We ran r2SCAN on La8CoRh2Au (P2/m) and found that its energy above the convex hull is 84 meV/atom, its cohesive energy is 4.61 eV/atom, its Fermi-level density of states is 0.78 per eV per atom, its band-structure Sommerfeld coefficient γ_band is 22.0 mJ/(mol K²), its ρ is 6.87 g/cm^3 and its formation energy with SOC is -0.411 eV/atom.
We ran r2SCAN on AgCd2GaS4 (Pmn21) and found that its constant-volume heat capacity (Cv, 50 K) is 68.0 J/(mol K), its constant-volume heat capacity (Cv, 100 K) is 117.6 J/(mol K), its constant-volume heat capacity (Cv, 200 K) is 167.2 J/(mol K), its constant-volume heat capacity (Cv, 298 K) is 183.2 J/(mol K), its constant-volume heat capacity (Cv, 600 K) is 195.2 J/(mol K) and its constant-volume heat capacity (Cv, 1000 K) is 197.6 J/(mol K).
We ran r2SCAN on Ta3Fe3N (Fd-3m) and found that its energy above the convex hull is 0.0 meV/atom, its cohesive energy is 6.60 eV/atom, its Fermi-level density of states is 0.41 per eV per atom, its band-structure Sommerfeld coefficient γ_band is 6.79 mJ/(mol K²), its ρ is 13.03 g/cm^3 and its formation energy with SOC is -0.508 eV/atom.
We ran r2SCAN on nordenskiöldine (CaSn(BO3)2) and found that its constant-volume heat capacity (Cv, 50 K) is 17 J/(mol K), its constant-volume heat capacity (Cv, 100 K) is 58 J/(mol K), its constant-volume heat capacity (Cv, 200 K) is 120 J/(mol K), its constant-volume heat capacity (Cv, 298 K) is 157 J/(mol K), its constant-volume heat capacity (Cv, 600 K) is 211 J/(mol K) and its constant-volume heat capacity (Cv, 1000 K) is 233 J/(mol K).